Computed values

Cs2Zn3Se4 (space group Ibam) (temperature: 300) was studied in Boltzmann equation in PET-MAD, on a structure that the potential relaxed and DFT didn't, where its proportion of lattice thermal conductivity due to interband phonon tunnelling at 300 K (Boltzmann transport, machine-learned interatomic potential) equals 16.10 %, its MLIP-BTE ratio of four-phonon to total scattering for heat-conducting modes at T = 300 K equals 14.4 %, its phonon mean free path at 50% cumulative lattice thermal conductivity at 300 K (BTE, machine-learning potential) equals 10.9 nm, its lattice contribution to the a-axis thermal conductivity at 300 K (MLFF + BTE) equals 1.03 W/mK, its MLIP-based phonon thermal conductivity in the b direction at 300 K from Boltzmann transport theory equals 1.00 W/mK and its κph ∥ c (300 K, BTE, ML potential) equals 0.65 W/mK.

Zn2AsN3 (space group Cc) (temperature: 300) was studied in Boltzmann equation in PET-MAD, on a structure that the potential relaxed and DFT didn't, where its proportion of lattice thermal conductivity due to interband phonon tunnelling at 300 K (Boltzmann transport, machine-learned interatomic potential) equals 0.72 %, its MLIP-BTE ratio of four-phonon to total scattering for heat-conducting modes at T = 300 K equals 3.9 %, its phonon mean free path at 50% cumulative lattice thermal conductivity at 300 K (BTE, machine-learning potential) equals 231.1 nm, its lattice contribution to the a-axis thermal conductivity at 300 K (MLFF + BTE) equals 39.55 W/mK, its MLIP-based phonon thermal conductivity in the b direction at 300 K from Boltzmann transport theory equals 33.98 W/mK and its κph ∥ c (300 K, BTE, ML potential) equals 38.18 W/mK.

Within Boltzmann equation in PET-MAD, on a structure that the potential relaxed and DFT didn't, Y3Sb5O12 (space group I-43m) (temperature: 300) is found to have a proportion of lattice thermal conductivity due to interband phonon tunnelling at 300 K (Boltzmann transport, machine-learned interatomic potential) of 27.75 %, a MLIP-BTE ratio of four-phonon to total scattering for heat-conducting modes at T = 300 K of 4.3 %, a phonon mean free path at 50% cumulative lattice thermal conductivity at 300 K (BTE, machine-learning potential) of 51.8 nm, a lattice contribution to the a-axis thermal conductivity at 300 K (MLFF + BTE) of 1.98 W/mK, a MLIP-based phonon thermal conductivity in the b direction at 300 K from Boltzmann transport theory of 1.98 W/mK and a κph ∥ c (300 K, BTE, ML potential) of 1.98 W/mK.

Within Boltzmann equation in PET-OMat, on a structure that the potential relaxed and DFT didn't, AlMoO3 (space group R3m) (temperature: 300, grain: 20) is found to have a proportion of lattice thermal conductivity due to interband phonon tunnelling at 300 K (Boltzmann transport, machine-learned interatomic potential) of 0.41 %, a MLIP-BTE ratio of four-phonon to total scattering for heat-conducting modes at T = 300 K of 2.0 %, a phonon mean free path at 50% cumulative lattice thermal conductivity at 300 K (BTE, machine-learning potential) of 97.0 nm, a lattice contribution to the a-axis thermal conductivity at 300 K (MLFF + BTE) of 61.36 W/mK, a MLIP-based phonon thermal conductivity in the b direction at 300 K from Boltzmann transport theory of 61.36 W/mK and a κph ∥ c (300 K, BTE, ML potential) of 37.36 W/mK.